Simulation summary

Within MACE-MPA-0 (machine-learned potential), Ca$_8$ZnCuO$_{10}$ (R$\bar{3}$m) is found to have a cell volume (hexagonal axes) of 796.0 Å³, a number of atoms in the cell of 60 and a volume per atom of 13.27 Å³.

TiMoN (P4/nmm) was studied in r2SCAN+D3(BJ), where its cell volume equals 69.91 Å³, its number of atoms in the cell equals 6 and its volume per atom equals 11.65 Å³.